Computed values

B6P (space group R-3m, #166)
functional: DFT (PBEsol)
lowest optical phonon at the zone centre (negative if imaginary): 323.5 cm⁻¹
mean lattice thermal conductivity at 300 K: 199.9 W/(m K)
lattice thermal conductivity across the c axis at 300 K: 209.1 W/(m K)
lattice thermal conductivity along the c axis at 300 K: 181.6 W/(m K)
mean lattice thermal conductivity at 300 K with a single isotope of each element: 224.9 W/(m K)
measured: thermal conductivity 38 W/(m K) (boron carbide type, polycrystal, 300 K), thermal conductivity 0.38 W/(cm K) (rhombohedral)

vacancy-ordered double perovskite Rb2PdI6
functional: r²SCAN+rVV10
magnetic moment: 0.00 μB/atom

InB2Sb3 (space group Imm2, #44)
functional: PET-MAD-S 1.6 (machine-learned potential)
shear modulus (Hill average): 46.12 GPa
Young's modulus (Hill average): 114.7 GPa
Poisson's ratio (Hill average): 0.243
Vickers hardness (empirical estimate): 6.964 GPa
longitudinal speed of sound in a polycrystal: 4.687 km/s
transverse speed of sound in a polycrystal: 2.731 km/s

CaZnSn (space group P63mc, #186)
functional: DFT (r2SCAN)
density: 5.26 g/cm³
energy above competing phases: -56 meV/atom
cohesive energy: 2.86 eV/atom
states at Fermi level: 0.09 per eV per atom

NaLi2Sb (space group I-4m2, #119)
functional: DFT (r2SCAN)
volume: 20.1 Å³/atom

alpha-Ti, (0001) biaxial strain, ε = -0.8%
functional: SevenNet-l3i5 (machine-learned potential)
remark: without LO-TO splitting
highest zone-center phonon: 107 cm-1

BaCaPt (space group Pnma, #62), wavelength: 633, thickness: 10
functional: PBEsol, from the optical spectrum
plasma energy of the free electrons: 2.17 eV

orthorhombic TlTcO4 (space group Pnma, #62)
functional: DFT (r2SCAN)
formation energy: -1.45 eV/atom

K2PtAs2 (space group Cmcm, #63)
functional: r²SCAN+rVV10
volume: 27.3 Å³/atom

MgZnO2 (space group P3m1), 2 + 2 superlattice
functional: DFT (PBE)
hole mass (harmonic mean over directions): 0.846 m_e

Ca2CoH5 (space group I4mm, #107)
functional: hybrid DFT (HSE06)
calculated band gap: 1.24 eV

MnO2 (space group I4/m, #87), double counting: following, kelvin: 600
functional: PBEsol+DMFT at 600 K
magnetic ions' share of the states at the poorer edge of the gap by DMFT, taken as 0 if there is no gap or a wide band sets it: 62 %